Simulation summary

Q: What does r²SCAN give for Mn₄TaTi₃ in Pmmm, No. 47?
A: The unit cell volume is 106.4 Å³ and the number of formula units Z is 1.

Q: What does PET-MAD-S 1.6 (machine-learned potential) give for CuGe₂Pt₃Sc₃ in P6̄2m, No. 189?
A: The volume of the unit cell (9 atoms) is 150.1 Å³.

Q: What does PBE0 give for LuBO3 in R-3c?
A: The volume of the conventional unit cell (hexagonal axes) is 1156 Å³, the number of formula units Z is 18 and the volume per atom is 12.85 Å³.

Task: estimate the r2SCAN+rVV10 result for cubic cesium potassium antimonide.
Answer: unit cell volume (16 atoms) 624.3 Å³ and volume per atom 39.02 Å³

Q: What does PET-OMAD-S (machine-learned potential) give for Ag₂AuIn in P3m1, No. 156?
A: The conventional cell volume (Z = 1) is 72.58 Å³.

Task: estimate the PBEsol result for In₂Rh in Fddd, No. 70.
Answer: volume of the conventional unit cell (Z = 16) 929.8 Å³

Task: estimate the HSE06 result for Ag₃Cu₅ in Amm2, No. 38.
Answer: cell volume V (16 atoms) 228.8 Å³

Task: estimate the PBEsol result for Rb2GeClBr5 in I4mm.
Answer: unit-cell volume (18 atoms) 555.1 Å³

Task: estimate the r2SCAN+D3(BJ) result for NbW3S4Se4 in Cm.
Answer: unit cell volume (24 atoms) 469.3 Å³

Q: What does r2SCAN+U give for tetragonal strontium nickel molybdate?
A: The volume of the conventional unit cell (Z = 2) is 244.0 Å³.

Q: What does r2SCAN+U give for Ag2NiPdF6 in R-3?
A: The unit cell volume (hexagonal axes) is 390.9 Å³, the number of atoms in the cell is 30 and the volume per atom is 13.03 Å³.

Q: What does PET-MAD-S 1.6 (machine-learned potential) give for CoFe₄ in R3̄m, No. 166?
A: The cell volume (hexagonal axes) is 147.6 Å³, the number of atoms in the cell is 15 and the volume per atom is 9.837 Å³.

Task: estimate the r²SCAN result for BiMoN3 in Ama2.
Answer: cell volume 312.7 Å³ and number of atoms in the cell 20

Q: What does BLYP give for Au2AgZn in P4/mmm?
A: The cell volume V is 72.79 Å³, the number of formula units Z is 1 and the volume per atom is 18.20 Å³.

Q: What does rev-vdW-DF2 give for hydrogen bromide (HBr) in I4mm, No. 107?
A: The unit cell volume is 96.29 Å³, the number of atoms in the cell is 4 and the volume per atom is 24.07 Å³.

Task: estimate the RPBE result for PbSi₂ in P3m1, No. 156.
Answer: unit cell volume (Z = 2) 168.4 Å³

Task: estimate the MACE-MPA-0 (machine-learned potential) result for GeHfPt in Pnma, No. 62.
Answer: unit cell volume 204.3 Å³, number of atoms in the cell 12 and volume per atom 17.03 Å³

Task: estimate the r²SCAN result for As₄S₁₂Si₃ in P4̄3m, No. 215.
Answer: unit cell volume 795.5 Å³ and number of formula units Z 1

Task: estimate the MACE-MPA-0 (machine-learned potential) result for CuS₂Sc in P3m1, No. 156.
Answer: unit cell volume (Z = 1) 73.51 Å³

Q: What does SevenNet-l3i5 (machine-learned potential) give for AuSnSr in P4/nmm, No. 129?
A: The cell volume is 175.6 Å³, the number of formula units Z is 2 and the volume per atom is 29.27 Å³.

Q: What does HSE06 give for ClFN₂Sr₄ in R3̄m, No. 166?
A: The cell volume V (hexagonal axes, Z = 3) is 504.9 Å³ and the volume per atom is 21.04 Å³.

Q: What does rev-vdW-DF2 give for Mo₃Te₈Ti in P6̄m2, No. 187?
A: The conventional cell volume is 308.4 Å³, the number of atoms in the cell is 12 and the volume per atom is 25.70 Å³.

Task: estimate the PBEsol result for HgGaSbS in R3m.
Answer: volume of the unit cell (hexagonal axes, Z = 3) 324.4 Å³

Q: What does r²SCAN give for Bi₂RuSc₆ in P6̄2m, No. 189?
A: The volume of the conventional unit cell (Z = 1) is 208.7 Å³.

Q: What does PBE give for A15 IrNb₃?
A: The volume of the conventional unit cell is 137.8 Å³, the number of atoms in the cell is 8 and the volume per atom is 17.22 Å³.

Q: What does LDA give for In3SbTe2 in P-3m1?
A: The unit cell volume (6 atoms) is 167.9 Å³.

Task: estimate the r2SCAN+rVV10 result for AgSb3 in R-3m.
Answer: unit-cell volume (hexagonal axes, Z = 3) 310.6 Å³ and volume per atom 25.88 Å³

Task: estimate the r²SCAN result for CuF₆NiRb in Imma, No. 74.
Answer: cell volume V 511.9 Å³, number of formula units Z 4 and volume per atom 14.22 Å³

Task: estimate the SCAN+rVV10 result for GeMgMn in I4mm, No. 107.
Answer: volume of the conventional unit cell (Z = 2) 98.06 Å³

Task: estimate the r²SCAN result for NaSSeTa in P6₃mc, No. 186.
Answer: conventional cell volume (8 atoms) 151.0 Å³

Q: What does PET-MAD-S 1.6+D3(BJ) (machine-learned potential) give for HfSnS4 in P2/m?
A: The volume of the unit cell (Z = 1) is 136.3 Å³ and the volume per atom is 22.72 Å³.

Task: estimate the rVV10 result for Mn3Al2Ge in Cmmm.
Answer: cell volume V 158.5 Å³, number of atoms in the cell 12 and volume per atom 13.21 Å³